First-principles data

HfGe (Pnma)
functional: HISS
cell volume (Z = 4): 143.8 Å³